DFT results

r2SCAN+U run on Rb3WF7 [P4/mbm] finished: abs(m_spin) on W (SOC) = 0.89 μB, total spin magnetization with SOC = 1.94 μB per formula unit
r2SCAN+rVV10 run on glassy Ta0.69Ga0.26Bi0.05Ox (remark: a learned potential made the glass; this method failed its lab check; its conductivities tend to be low) finished: thermal conductivity at 300 K from Allen-Feldman theory = 0.655 W m⁻¹ K⁻¹, thermal diffusivity at 300 K = 0.293 mm²/s
r2SCAN+rVV10 run on C10H12Cl4MnN2 [P-1, No. 2] finished: avg. spin mag. moment per Mn (own + induced) = 5 μB
DD-RSH-CAM run on C6H7BrO3 [P212121], Br vacancy finished: (+/0) level relative to the valence band maximum = 1.54 eV, (+/0) level's depth below the conduction band minimum = 5.76 eV, (0/-) level relative to the valence band maximum = 5.31 eV, (0/-) level's depth below the conduction band minimum = 1.99 eV
DFT-HSE06 run on Rb3CeSm3S8 [R-3m] (remark: 4f levels left out) finished: theoretical direct band gap = 2.59 eV
DFT-r2SCAN run on xifengite (Fe5Si3) finished: minimum Fe–Si interatomic distance = 2.33 Å, Fe–Fe nearest-neighbor distance = 2.34 Å
DFT-r2SCAN run on SrZr(PO4)2 [P-1, No. 2] finished: minimum P–O interatomic distance = 1.50 Å, minimum Zr–O interatomic distance = 2.03 Å, minimum Sr–O interatomic distance = 2.55 Å
DFT-r2SCAN run on Sr2Zn5Sn3 [Ibam, No. 72] finished: free-carrier plasma frequency = 3.60 eV, v_F,rms = 6.26 ×10⁵ m/s, ρλ = 26.3 ×10⁻¹⁶ Ω m², minimum plasma frequency = 2.77 eV, max. plasma freq. = 3.97 eV, ρ_0λ along the best axis = 22.5 ×10⁻¹⁶ Ω m²
DFT-r2SCAN run on La2NiGe3 [P6/mmm, No. 191] finished: La 5d partial density of states at the Fermi level per eV per La atom = 0.67, La 4f partial density of states at the Fermi level per eV per La atom = 0.062, Ni 3d partial density of states at the Fermi level per eV per Ni atom = 0.41, Ge 4s partial density of states at the Fermi level per eV per Ge atom = 0.006, Ge 4p partial density of states at the Fermi level per eV per Ge atom = 0.14
DFT-r2SCAN run on Zn2VO4 [P4122, No. 91] finished: ΔH_f = -2.04 eV/atom
r2SCAN+U run on K2FeTeO6 [R-3m, No. 166] finished: Fermi-level DOS including spin-orbit effects = 0.42 per eV per atom
WC run on Mg4S2SeTe [Amm2, No. 38] finished: ΔH_f = -1.19 eV/atom
DFT-HSE06 run on NaZnP [P4/nmm], Pm on Na's site (remark: 4f levels left out) finished: (2+/+) level relative to the valence band maximum = 1.18 eV, (2+/+) level's depth below the conduction band minimum = 0.58 eV, (+/0) level relative to the valence band maximum = 1.69 eV, (+/0) level's depth below the conduction band minimum = 0.08 eV
DFT-r2SCAN run on LN-type ZnTiO3, uniaxially strained by -1.5% along [0001] finished: cell parameter a = 5.101 Å, unit-cell edge length c = 13.54 Å, calculated density = 5.263 g/cc, mean nearest-neighbor separation = 1.890 Å, shortest center-to-vertex distance in the Ti coordination polyhedron = 1.861 Å, maximum distance from Ti to its first-shell neighbors = 1.861 Å; vs lab value: unstrained ZnTiO3 (LiNbO3 type, R3c): a = 5.095, c = 13.718 Å; unstrained ZnTiO3 (R-3): density 5.16 g/cm³
DFT-HSE06 run on NaAu3TiSe4 [P-43m, No. 215] finished: theoretical VBM–CBM gap = 1.01 eV
DFT-r2SCAN run on Y4Ni3Ge [Pmm2, No. 25] finished: electron occupation of the 4p subshell per germanium atom = 3.3, band center ε_4p − E_F of occupied Ge states = -2.42 eV